Calculated properties

Within MACE-MPA-0 (machine-learned potential), TiZrGe2Si2 (C2) is found to have a volume of the conventional unit cell of 193.6 Å³ and a number of formula units Z of 2.
Co6WTa (I4mm) was studied in SevenNet-0 (machine-learned potential), where its unit-cell volume equals 190.8 Å³ and its number of atoms in the cell equals 16.
Within GGA-PBE, La2Ag3Pd3Al4 (Amm2) is found to have a cell volume of 470.5 Å³ and a number of formula units Z of 2.
Within r2SCAN+rVV10, pyrite-type palladium disulfide (Pa-3) is found to have a cell volume V of 205.4 Å³ and a number of atoms in the cell of 12.
V2CrIr9 (P4/mmm) was studied in r²SCAN, where its volume of the conventional unit cell (12 atoms) equals 165.9 Å³.
TaTiC2 (R-3m) was studied in SevenNet-0 (machine-learned potential), where its cell volume (hexagonal axes) equals 257.6 Å³ and its number of formula units Z equals 6.
ZnHgCdTe3 (Imm2) was studied in Stillinger-Weber (force field), where its unit-cell volume (12 atoms) equals 382.8 Å³.
TiMnCoGe (F-43m) was studied in MACE-MPA-0 (machine-learned potential), where its volume of the unit cell equals 199.9 Å³ and its number of atoms in the cell equals 16.
VO2 (vanadium dioxide) (Fd-3m) was studied in GGA-PBE, where its cell volume (Z = 8) equals 550.1 Å³.
RhV26N27 (P-6m2) was studied in r²SCAN, where its conventional cell volume equals 461.7 Å³ and its number of formula units Z equals 1.
Within r²SCAN, SrRu2SiBi2 (Cm) is found to have a cell volume V of 3408 Å³ and a number of formula units Z of 24.
Within r²SCAN, Ta4ZrC5 (I4/m) is found to have a cell volume V of 228.6 Å³ and a number of atoms in the cell of 20.
BaPbS2 (Pm) was studied in HSE, where its volume of the conventional unit cell (4 atoms) equals 122.9 Å³.
Within LDA, rocksalt niobium monocarbide (Fm-3m) is found to have a cell volume (Z = 4) of 86.92 Å³.
Within GGA-PBEsol, AlSc2LaO6 (R3) is found to have a volume of the conventional unit cell (hexagonal axes, Z = 3) of 341.8 Å³ and a volume per atom of 11.39 Å³.
Within r²SCAN, Zn2Ba2ClF7 (P2_1/m) is found to have a cell volume (24 atoms) of 379.4 Å³.
PdGe (palladium monogermanide) (I-4m2) was studied in r²SCAN, where its cell volume (4 atoms) equals 67.99 Å³.
Ge3N4 (germanium(IV) nitride) (P3m1) was studied in r²SCAN, where its unit-cell volume (7 atoms) equals 77.42 Å³.
Within GGA-PBEsol, Ca2BaBr6 (P-31m) is found to have a unit cell volume (Z = 1) of 320.5 Å³ and a volume per atom of 35.62 Å³.
Al2ZnIr2NiTi3 (Amm2) was studied in r²SCAN, where its cell volume (Z = 2) equals 262.3 Å³ and its volume per atom equals 14.57 Å³.
1T-NbSe2 (P-3m1) was studied in BEEF-vdW, where its volume of the conventional unit cell equals 69.99 Å³ and its number of formula units Z equals 1.
Within GGA-PBE, MnCdTe2 (P4/mmm) (remark: not the ground state) is found to have a unit-cell volume of 107.3 Å³ and a number of formula units Z of 1.
Within SevenNet-l3i5 (machine-learned potential), HfTiGeSi3 (C2) is found to have a unit cell volume of 186.8 Å³ and a number of atoms in the cell of 12.
GeHf5N8 (R-3m) was studied in PET-OMat-S (machine-learned potential), where its unit cell volume (hexagonal axes) equals 541.7 Å³ and its number of formula units Z equals 3.
full-Heusler FeCo2Ge was studied in PET-OMATPES (a learned potential that was trained on r2SCAN), at its own relaxed structure and not DFT's, where its unit cell volume equals 185.4 Å³, its number of atoms in the cell equals 16 and its volume per atom equals 11.59 Å³.
Cu2Ni10Y5 (Imm2) was studied in r²SCAN, where its cell volume equals 531.8 Å³ and its number of atoms in the cell equals 34.
Al3GaAs4 (Amm2) was studied in r²SCAN, where its cell volume V equals 365.7 Å³ and its number of formula units Z equals 2.
Within GGA-PBE, MoHfTi2Si4 (Pmm2) is found to have a cell volume of 125.2 Å³ and a number of formula units Z of 1.
Within HSE, NbTaMgO4 (Pmma) is found to have a volume of the conventional unit cell (Z = 2) of 154.8 Å³.
Mo2WN3 (P6_3/mmc) was studied in GGA-PBEsol, where its cell volume V equals 118.3 Å³ and its number of atoms in the cell equals 12.
Ni4O5 (C2/m) was studied in r2SCAN+U, where its unit cell volume (Z = 4) equals 352.8 Å³ and its volume per atom equals 9.800 Å³.
AlTiGe (P4/nmm) was studied in r²SCAN, where its unit cell volume (6 atoms) equals 99.72 Å³ and its volume per atom equals 16.62 Å³.